First-principles data

r²SCAN+rVV10 predicts that CaYAsSe (R3m) has a gap slope with pressure of -49.9 meV/GPa, a calculated gap slope with log volume of 3.19 eV, a calculated least direct gap slope with log volume of 2.40 eV and a hydrostatic bulk modulus of 64.0 GPa. rVV10 predicts that a (001)-oriented surface of CrAl₁₂ (Im3̄) (7.5 Å film) (remark: doubtful: it includes the strain energy of another functional's geometry) has a surface energy of 1.21 J/m2.